{"compound": "Nb2Mo5", "space_group": "R-3m", "method": "DFT-PBEsol", "V/N [Å3/atom]": 15.9}
{"compound": "Ca5Ga2Sn5", "space_group": "C2/m", "method": "DFT-r2SCAN", "calculated electronic band gap [eV]": 0.00}
{"compound": "WMoRh2", "space_group": "Pmm2", "method": "DFT-r2SCAN", "elastic tensor component C44 [GPa]": 118, "elastic tensor component C55 [GPa]": 120, "elastic tensor component C66 [GPa]": 142}
{"compound": "BaInSn4", "space_group": "Immm", "method": "DFT-PBEsol", "average DOS within approximately ±0.2 eV of the Fermi level [states/eV per atom]": 0.398}
{"compound": "YTiO3F", "space_group": "C2/m", "system": "hole-type charge carriers", "method": "HSE06 + SOC", "thermoelectric power (TEP) at 300 K with doping of 1e+18 per cubic centimetre [uV/K]": 769, "thermoelectric power (TEP) at 300 K with doping of 1e+19 per cubic centimetre [uV/K]": 571, "thermoelectric power (TEP) at 300 K with doping of 1e+20 per cubic centimetre [uV/K]": 373, "thermoelectric power (TEP) at 300 K with doping of 1e+21 per cubic centimetre [uV/K]": 179}
{"compound": "Sc5MgAs6", "space_group": "C2/m", "method": "DFT-r2SCAN", "ρλ along the worst axis [×10⁻¹⁶ Ω m²]": 35.5}
{"compound": "Co8NiAg", "space_group": "P3m1", "method": "DFT-r2SCAN", "average DOS within approximately ±0.4 eV of the Fermi level [states/eV per atom]": 0.679, "spin polarisation near the Fermi level [%]": -61.51, "maximum local spin moment [μ_B]": 1.929}
{"compound": "Cd2SnS3", "space_group": "C2/c", "method": "MACE-MPA-0 (machine-learned potential)", "isotropic shear modulus μ (Hill approximation) [GPa]": 25.24, "modulus of elasticity (Hill average) [GPa]": 66.78, "maximum phonon frequency at Γ (simulation cell) [cm-1]": 236.1, "energy difference ΔE with respect to the Immm ordered configuration [meV per atom]": -2.443, "Hill-averaged Poisson ratio": 0.323, "aggregate compressional wave velocity VP [km s⁻¹]": 4.205}
{"compound": "Ba2GdTaO6", "space_group": "Fm-3m", "method": "DFT-r2SCAN", "calculated electronic band gap [eV]": 3.77}
{"compound": "Zn2GeSiP4", "space_group": "I-4", "system": "at 600 K", "method": "DFT-r2SCAN", "κph [W/(m·K)]": 14, "lattice thermal conductivity without isotope scattering [W/(m·K)]": 14, "κL at 100 nm grain size [W/(m·K)]": 4.9, "phononic thermal diffusivity [mm²/s]": 6.7, "volumetric heat capacity at constant volume [MJ/(m³ K)]": 2.05, "anharmonic phonon linewidth as a percentage of phonon frequency (weighted by heat capacity)": 1.7}
{"compound": "CO", "space_group": "P213", "method": "vdW-DF3-opt2", "V/N [Å3/atom]": 20.1}
{"compound": "LaIr5", "space_group": "P6/mmm", "system": "(0001) facet, outermost layer half a plane of LaIr2, subsurface 3 Ir", "method": "DFT-r2SCAN", "specific surface energy [J m⁻²]": 2.33}